{"formula": "vertical hafnium triselenide/platinum ditelluride heterostructure of monolayers", "xc": "HSE06 with r2SCAN's spin-orbit shift", "remark": "unreliable, as it has next to no gap", "calculated Eg(PtTe2) [eV]": 0.646, "calculated Eg(HfSe3) [eV]": 1.053}
{"formula": "vertical Mo0.5W0.5Se2/cadmium iodide heterostructure of monolayers", "xc": "HSE06 with r2SCAN's spin-orbit shift", "calculated Eg(CdI2) [eV]": 3.116, "calculated Eg(Mo0.5W0.5Se2) [eV]": 1.759}
{"formula": "vertical scandium oxybromide/bismuth selenide heterostructure of monolayers", "xc": "HSE06 with r2SCAN's spin-orbit shift", "calculated Eg(Bi2Se3) [eV]": 0.915, "calculated Eg(ScOBr) [eV]": 4.83}
{"formula": "vertical palladium disulfide/gallium selenide heterostructure of monolayers", "xc": "HSE06 with r2SCAN's spin-orbit shift", "calculated Eg(GaSe) [eV]": 2.983, "calculated Eg(PdS2) [eV]": 2.214}
{"formula": "PtO2 on HfNCl", "xc": "HSE06 with r2SCAN's spin-orbit shift", "calculated Eg(HfNCl) [eV]": 3.373, "calculated Eg(PtO2) [eV]": 3.429}
{"formula": "vertical calcium iodide/bismuth tellurobromide heterostructure of monolayers", "xc": "HSE06 with r2SCAN's spin-orbit shift", "calculated Eg(BiTeBr) [eV]": 1.41, "calculated Eg(CaI2) [eV]": 4.65}
{"formula": "vertical bismuth telluroiodide/gallium selenide heterostructure of monolayers", "xc": "HSE06 with r2SCAN's spin-orbit shift", "calculated Eg(GaSe) [eV]": 2.98, "calculated Eg(BiTeI) [eV]": 1.17}
{"formula": "vertical PtSeS/Mo0.5W0.5Te2 heterostructure of monolayers", "xc": "HSE06 with r2SCAN's spin-orbit shift", "calculated Eg(Mo0.5W0.5Te2) [eV]": 1.29, "calculated Eg(PtSeS) [eV]": 2.11}